r2SCAN meta-GGA predicts that rhombohedral erbium oxyfluoride (at 600 K) has a phonon frequency below which 50% of the heat is carried for a grain size of 100 nm of 85 1/cm and a phonon frequency below which 90% of the heat is carried for a grain size of 100 nm of 281 1/cm.
r²SCAN+U gives ZnNiFe4O8 in No. 160 (at 300 K) a phonon frequency below which 50% of the heat is carried for a grain size of 100 nm of 97 1/cm and a phonon frequency below which 90% of the heat is carried for a grain size of 100 nm of 244 1/cm.
r²SCAN+U gives BiFe2InO6 in No. 146 (at 600 K) a phonon frequency below which 50% of the heat is carried for a grain size of 100 nm of 55 1/cm and a phonon frequency below which 90% of the heat is carried for a grain size of 100 nm of 223 1/cm.
r²SCAN+rVV10 gives SrIn2As2 in No. 194 (at 300 K) a phonon frequency below which 50% of the heat is carried for a grain size of 100 nm of 61 1/cm and a phonon frequency below which 90% of the heat is carried for a grain size of 100 nm of 127 1/cm.
r2SCAN meta-GGA predicts that SrVO3Cl in Pnma (at 600 K) has a phonon frequency below which 50% of the heat is carried for a grain size of 100 nm of 157 1/cm and a phonon frequency below which 90% of the heat is carried for a grain size of 100 nm of 561 1/cm.
r2SCAN meta-GGA predicts that La2YScO6 in No. 14 (at 300 K) has a phonon frequency below which 50% of the heat is carried for a grain size of 100 nm of 62 1/cm and a phonon frequency below which 90% of the heat is carried for a grain size of 100 nm of 233 1/cm.
r2SCAN meta-GGA predicts that Mn7Pd9 in No. 139 (at 600 K) has a phonon frequency below which 50% of the heat is carried for a grain size of 100 nm of 76 1/cm and a phonon frequency below which 90% of the heat is carried for a grain size of 100 nm of 142 1/cm.
r²SCAN+U predicts that FeAlO(PO4) in No. 14 (at 600 K) has a phonon frequency below which 50% of the heat is carried for a grain size of 100 nm of 69 1/cm and a phonon frequency below which 90% of the heat is carried for a grain size of 100 nm of 250 1/cm.
r²SCAN+U predicts that LaMnSbO6 in No. 149 (at 300 K) has a phonon frequency below which 50% of the heat is carried for a grain size of 100 nm of 83 1/cm and a phonon frequency below which 90% of the heat is carried for a grain size of 100 nm of 280 1/cm.
r²SCAN+U gives SrLaMnTaO6 in No. 7 (at 300 K) a phonon frequency below which 50% of the heat is carried for a grain size of 100 nm of 61 1/cm and a phonon frequency below which 90% of the heat is carried for a grain size of 100 nm of 208 1/cm.
r2SCAN meta-GGA gives Ca2ScAlS5 in No. 36 (at 300 K) a phonon frequency below which 50% of the heat is carried for a grain size of 100 nm of 97 1/cm and a phonon frequency below which 90% of the heat is carried for a grain size of 100 nm of 248 1/cm.
r2SCAN meta-GGA gives Sb3O4F in No. 14 (at 600 K) a phonon frequency below which 50% of the heat is carried for a grain size of 100 nm of 33 1/cm and a phonon frequency below which 90% of the heat is carried for a grain size of 100 nm of 257 1/cm.